formula; space group; case; theory; remark; result
ZrPd; P4/nmm; -; PBEsol; -; lowest zone-center optical phonon frequency (negative if imaginary) 110.8 1/cm
CsLaPbF6; P321; P3 order with 40% unlike pairs; TASK; -; conduction-band effective mass 1.03 mₑ
PtZrTiSe6; Cm; on the lattice of HfZrTiSe6; PBEsol+DMFT; -; "largest local d moment surviving at long times in the paramagnet 0.066 μB; largest instantaneous d-shell magnetic moment 1.443 μB"
Ir2CoGa; P4/mmm; -; r2SCAN; -; "(ρλ)_max (worst transport axis) 21.8 ×10⁻¹⁶ Ω m²; degree of transport spin polarisation 69 %"
SrPd₂(100) [Fd3̄m]/BaO(100) [Fm3̄m] interface; -; -; r2SCAN+rVV10; this method failed a lab check: work of separation; work of separation W_sep 1.30 J m⁻²
triclinic BaIrO₄; #2; -; r2SCAN; -; "second-order elastic constant C44 29.1 GPa; second-order elastic constant C55 18.1 GPa; second-order elastic constant C66 28.2 GPa; second-order elastic constant C14 2.8 GPa; second-order elastic constant C15 -2.4 GPa; second-order elastic constant C16 2.0 GPa"
orthorhombic NaBiCdO₄; #74; -; r2SCAN; -; "6s orbital population per Bi atom (occupied states) 1.0; Bi 6s-band center vs. VBM (occupied states) -8.83 eV; 6p orbital population per Bi atom (occupied states) 1.1; Bi 6p-band center vs. VBM (occupied states) -3.83 eV; 4d orbital population per Cd atom (occupied states) 9.9; Cd 4d-band center vs. VBM (occupied states) -6.26 eV"
amorphous Si0.5Y0.5O1.07N0.46 on GaN; -; -; r2SCAN with hybrid band edges; "a learned potential made the glass; this method failed a lab check: barrier for electrons"; CBM of Si₀.₅Y₀.₅O₁.₀₇N₀.₄₆ relative to GaN 2.069 eV
monoclinic GdPSeS₃; #11; -; r2SCAN+rVV10; -; atomic volume 24 Å³/atom
tetragonal La₅ZnGe₂; #140; -; r2SCAN; -; magnetic moment 0.1 μ_B/atom
orthorhombic potassium strontium orthovanadate; #19; -; r2SCAN; -; "main component Vzz of the EFG tensor at K -1.25 ×10²¹ V/m²; ηQ(K) 0.85; absolute value of eQV_zz/h at the potassium nucleus 1.83 MHz; highest-frequency K NQR line 1.02 MHz; main component Vzz of the EFG tensor at Sr 4.98 ×10²¹ V/m²; ηQ(Sr) 0.83"
monoclinic LiCuZrSe₃; #11; -; r2SCAN; -; formation energy per atom -1.2 eV per atom